Calculated properties

1. Cu2Sn3 in R-3c: DFT (r2SCAN) principal EFG component V_zz at the Cu site -2.24 ×10²¹ V/m², Cu-site field-gradient asymmetry parameter 0.00, Cu NQCC (absolute value) 11.9 MHz, highest-frequency Cu NQR line 5.95 MHz, principal EFG component V_zz at the Sn site 15.9 ×10²¹ V/m², Sn-site field-gradient asymmetry parameter 0.23
2. BaCa2MgPd in P4/mmm: DFT (r2SCAN) principal EFG component V_zz at the Pd site -11.0 ×10²¹ V/m², Pd-site field-gradient asymmetry parameter 0.00, Pd NQCC (absolute value) 175 MHz, highest-frequency Pd NQR line 52.5 MHz
3. Sc6NiTe2 in P-62m: DFT (r2SCAN) principal EFG component V_zz at the Ni site 8.08 ×10²¹ V/m², Ni-site field-gradient asymmetry parameter 0.00, Ni NQCC (absolute value) 31.6 MHz, highest-frequency Ni NQR line 15.8 MHz, principal EFG component V_zz at the Te site -10.1 ×10²¹ V/m², Te-site field-gradient asymmetry parameter 0.00
4. Cs2EuCl4 in I4/mmm: r²SCAN+rVV10 principal EFG component V_zz at the Cs site -3.50 ×10²¹ V/m², Cs-site field-gradient asymmetry parameter 0.00, Cs NQCC (absolute value) 0.290 MHz, highest-frequency Cs NQR line 0.062 MHz, principal EFG component V_zz at the Eu site -1.75 ×10²¹ V/m², Eu-site field-gradient asymmetry parameter 0.00
5. SbSAt in Pnma: r²SCAN+rVV10 principal EFG component V_zz at the Sb site -18.2 ×10²¹ V/m², Sb-site field-gradient asymmetry parameter 0.03, Sb NQCC (absolute value) 238 MHz, highest-frequency Sb NQR line 71.5 MHz, principal EFG component V_zz at the S site -7.05 ×10²¹ V/m², S-site field-gradient asymmetry parameter 0.95
6. NaTl2NpS4 in P2/m: r²SCAN+rVV10 principal EFG component V_zz at the Na site -0.44 ×10²¹ V/m², Na-site field-gradient asymmetry parameter 0.50, Na NQCC (absolute value) 1.10 MHz, highest-frequency Na NQR line 0.571 MHz
7. BaMg5 in F-43m: DFT (r2SCAN) principal EFG component V_zz at the Ba site 0.00 ×10²¹ V/m²
8. TiCuIn in P63/mmc: DFT (r2SCAN) principal EFG component V_zz at the Ti site -6.42 ×10²¹ V/m², Ti-site field-gradient asymmetry parameter 0.11, Ti NQCC (absolute value) 38.4 MHz, highest-frequency Ti NQR line 8.21 MHz, principal EFG component V_zz at the Cu site 1.36 ×10²¹ V/m², Cu-site field-gradient asymmetry parameter 0.13
9. MnCoB in Fmmm: DFT (r2SCAN) principal EFG component V_zz at the Mn site 3.95 ×10²¹ V/m², Mn-site field-gradient asymmetry parameter 0.40, Mn NQCC (absolute value) 31.6 MHz, highest-frequency Mn NQR line 9.19 MHz, principal EFG component V_zz at the Co site 1.18 ×10²¹ V/m², Co-site field-gradient asymmetry parameter 0.62
10. AgBrCl6 in P-1: r²SCAN+rVV10 principal EFG component V_zz at the Ag site -7.01 ×10²¹ V/m², Ag-site field-gradient asymmetry parameter 0.21, principal EFG component V_zz at the Br site -109 ×10²¹ V/m², Br-site field-gradient asymmetry parameter 0.01, Br NQCC (absolute value) 812 MHz, highest-frequency Br NQR line 406 MHz
11. Sr2Rh3PdGe4 in P-4m2: DFT (r2SCAN) principal EFG component V_zz at the Sr site 1.54 ×10²¹ V/m², Sr-site field-gradient asymmetry parameter 0.40, Sr NQCC (absolute value) 11.4 MHz, highest-frequency Sr NQR line 1.87 MHz, principal EFG component V_zz at the Pd site 6.86 ×10²¹ V/m², Pd-site field-gradient asymmetry parameter 0.00
12. TiNbMoGa in P4mm: DFT (r2SCAN) principal EFG component V_zz at the Ga site -3.96 ×10²¹ V/m², Ga-site field-gradient asymmetry parameter 0.00, Ga NQCC (absolute value) 16.4 MHz, highest-frequency Ga NQR line 8.19 MHz
13. SrYIn2 in P4/mmm: DFT (r2SCAN) principal EFG component V_zz at the In site 1.38 ×10²¹ V/m², In-site field-gradient asymmetry parameter 0.00, In NQCC (absolute value) 25.8 MHz, highest-frequency In NQR line 4.30 MHz
14. BaCa3Ir in Pm-3m: DFT (r2SCAN) principal EFG component V_zz at the Ca site -5.24 ×10²¹ V/m², Ca NQCC (absolute value) 5.17 MHz, highest-frequency Ca NQR line 1.11 MHz
15. Au2CuAl in P4/mmm: DFT (r2SCAN) principal EFG component V_zz at the Cu site -1.00 ×10²¹ V/m², Cu-site field-gradient asymmetry parameter 0.00, Cu NQCC (absolute value) 5.30 MHz, highest-frequency Cu NQR line 2.65 MHz, principal EFG component V_zz at the Al site 0.48 ×10²¹ V/m², Al-site field-gradient asymmetry parameter 0.00
16. ZnCr2O4 in Fd-3m: r²SCAN+U principal EFG component V_zz at the Zn site 0.29 ×10²¹ V/m², Zn-site field-gradient asymmetry parameter 0.42, Zn NQCC (absolute value) 0.861 MHz, highest-frequency Zn NQR line 0.250 MHz, principal EFG component V_zz at the Cr site -0.69 ×10²¹ V/m², Cr-site field-gradient asymmetry parameter 0.34
17. V3As2O9 in P4bm: r²SCAN+U+rVV10 principal EFG component V_zz at the As site -27.9 ×10²¹ V/m², As-site field-gradient asymmetry parameter 0.07, As NQCC (absolute value) 210 MHz, highest-frequency As NQR line 105 MHz
18. ZrCo4Sn in F-43m: DFT (r2SCAN) principal EFG component V_zz at the Zr site 0.00 ×10²¹ V/m², principal EFG component V_zz at the Co site -5.94 ×10²¹ V/m², Co-site field-gradient asymmetry parameter 0.00, Co NQCC (absolute value) 60.3 MHz, highest-frequency Co NQR line 12.9 MHz, principal EFG component V_zz at the Sn site 0.00 ×10²¹ V/m²
19. CsPbHoCl6 in P312: r²SCAN+rVV10 principal EFG component V_zz at the Cs site -0.79 ×10²¹ V/m², Cs-site field-gradient asymmetry parameter 0.00, Cs NQCC (absolute value) 0.065 MHz, highest-frequency Cs NQR line 0.014 MHz, principal EFG component V_zz at the Pb site 4.15 ×10²¹ V/m², Pb-site field-gradient asymmetry parameter 0.00
20. Sr2CoAsN in P4/mmm: DFT (r2SCAN) principal EFG component V_zz at the N site -2.54 ×10²¹ V/m², N-site field-gradient asymmetry parameter 0.00, N NQCC (absolute value) 1.26 MHz, highest-frequency N NQR line 0.941 MHz
21. La2Co3IrSi4 in P-4m2: DFT (r2SCAN) principal EFG component V_zz at the La site -6.29 ×10²¹ V/m², La-site field-gradient asymmetry parameter 0.15, La NQCC (absolute value) 31.3 MHz, highest-frequency La NQR line 6.70 MHz
22. CaFeBN in P4/nmm: DFT (r2SCAN) principal EFG component V_zz at the Ca site 1.29 ×10²¹ V/m², Ca-site field-gradient asymmetry parameter 0.00, Ca NQCC (absolute value) 1.27 MHz, highest-frequency Ca NQR line 0.273 MHz, principal EFG component V_zz at the Fe site 2.29 ×10²¹ V/m², Fe-site field-gradient asymmetry parameter 0.00
23. BaGa2Sn3 in P6/mmm: DFT (r2SCAN) principal EFG component V_zz at the Ba site 1.89 ×10²¹ V/m², Ba-site field-gradient asymmetry parameter 0.00, Ba NQCC (absolute value) 10.8 MHz, highest-frequency Ba NQR line 5.39 MHz, principal EFG component V_zz at the Ga site -1.46 ×10²¹ V/m², Ga-site field-gradient asymmetry parameter 0.00
24. Ta4Ru in I4/m: DFT (r2SCAN) principal EFG component V_zz at the Ta site 8.10 ×10²¹ V/m², Ta-site field-gradient asymmetry parameter 0.21, Ta NQCC (absolute value) 621 MHz, highest-frequency Ta NQR line 132 MHz, principal EFG component V_zz at the Ru site 5.69 ×10²¹ V/m², Ru-site field-gradient asymmetry parameter 0.00